Simulation summary

1. vertical PtSSe/MoSTe heterostructure of monolayers: HSE06 with r²SCAN's spin-orbit shift calculated band gap E$_g$ of MoSTe 1.490 eV, calculated band gap E$_g$ of PtSSe 2.111 eV
2. vertical molybdenum diselenide/molybdenum ditelluride heterostructure of monolayers: HSE06 with r²SCAN's spin-orbit shift calculated band gap E$_g$ of MoTe$_2$ 1.37 eV, calculated band gap E$_g$ of MoSe$_2$ 1.79 eV
3. vertical ZrSSe/zirconium diselenide heterostructure of monolayers: HSE06 with r²SCAN's spin-orbit shift calculated band gap E$_g$ of ZrSe$_2$ 1.075 eV, calculated band gap E$_g$ of ZrSSe 1.376 eV
4. vertical indium oxybromide/tin monosulfide heterostructure of monolayers: HSE06 with r²SCAN's spin-orbit shift calculated band gap E$_g$ of SnS 2.13 eV, calculated band gap E$_g$ of InOBr 3.65 eV
5. vertical ZrSeS/hafnium disulfide heterostructure of monolayers: HSE06 with r²SCAN's spin-orbit shift calculated band gap E$_g$ of HfS$_2$ 2.007 eV, calculated band gap E$_g$ of ZrSeS 1.376 eV